Computed values

[r2SCAN] NaCl-type AsHo: unscreened Drude plasma energy = 2.04 eV, lowest plasmon frequency = 11.40 eV, solar absorptance of an opaque sample = 63 %, visible light transmittance of a 10 nm film = 40 %, average interband ε₂ between 800 and 2500 nm = 6.5